Computed values

According to r2SCAN+rVV10, monoclinic Rb$_2$KTl$_3$Cl$_6$ (C2/m) has a C$_v$(50 K) of 179 J/(mol K), a C$_v$(100 K) of 256 J/(mol K), a C$_v$(200 K) of 287 J/(mol K), a C$_v$(298 K) of 294 J/(mol K), a C$_v$(600 K) of 298 J/(mol K) and a C$_v$(1000 K) of 299 J/(mol K). According to r²SCAN, tetragonal HfSnO$_4$ (I4$_1$md) has a C$_v$(50 K) of 16.8 J/(mol K), a C$_v$(100 K) of 46.2 J/(mol K), a C$_v$(200 K) of 89.4 J/(mol K), a C$_v$(298 K) of 113.4 J/(mol K), a C$_v$(600 K) of 138.6 J/(mol K) and a C$_v$(1000 K) of 145.2 J/(mol K). According to r²SCAN, defect chalcopyrite CdAl2S4 (I-4) has a C$_v$(50 K) of 37.1 J/(mol K), a C$_v$(100 K) of 77.7 J/(mol K), a C$_v$(200 K) of 128.8 J/(mol K), a C$_v$(298 K) of 149.8 J/(mol K), a C$_v$(600 K) of 168.0 J/(mol K) and a C$_v$(1000 K) of 172.2 J/(mol K). At the r2SCAN+U level, delafossite CoPdO2 (R-3m) shows a C$_v$(50 K) of 7.6 J/(mol K), a C$_v$(100 K) of 24.0 J/(mol K), a C$_v$(200 K) of 51.2 J/(mol K), a C$_v$(298 K) of 69.2 J/(mol K), a C$_v$(600 K) of 90.0 J/(mol K) and a C$_v$(1000 K) of 96.0 J/(mol K). At the r2SCAN+rVV10 level, monoclinic Ca$_3$P$_2$ (C2/m) shows a C$_v$(50 K) of 26.5 J/(mol K), a C$_v$(100 K) of 69.5 J/(mol K), a C$_v$(200 K) of 105.0 J/(mol K), a C$_v$(298 K) of 115.0 J/(mol K), a C$_v$(600 K) of 122.0 J/(mol K) and a C$_v$(1000 K) of 124.0 J/(mol K). Experimentally, Ca3P2 (phase not stated) has a heat capacity of 27.8 cal/(mol K) (298.15 K). At the r²SCAN level, cubic Mg$_6$Ni$_{16}$As$_7$ (Fm$\bar{3}$m) shows a C$_v$(50 K) of 162 J/(mol K), a C$_v$(100 K) of 423 J/(mol K), a C$_v$(200 K) of 621 J/(mol K), a C$_v$(298 K) of 673 J/(mol K), a C$_v$(600 K) of 710 J/(mol K) and a C$_v$(1000 K) of 719 J/(mol K). At the r²SCAN level, Co2TiSi (Fm-3m) shows a C$_v$(50 K) of 8.4 J/(mol K), a C$_v$(100 K) of 39.6 J/(mol K), a C$_v$(200 K) of 75.6 J/(mol K), a C$_v$(298 K) of 87.6 J/(mol K), a C$_v$(600 K) of 96.4 J/(mol K) and a C$_v$(1000 K) of 98.4 J/(mol K). According to r²SCAN, trigonal SrGeWO$_6$ (P312) has a C$_v$(50 K) of 32.4 J/(mol K), a C$_v$(100 K) of 72.0 J/(mol K), a C$_v$(200 K) of 130.5 J/(mol K), a C$_v$(298 K) of 166.5 J/(mol K), a C$_v$(600 K) of 206.1 J/(mol K) and a C$_v$(1000 K) of 216.9 J/(mol K).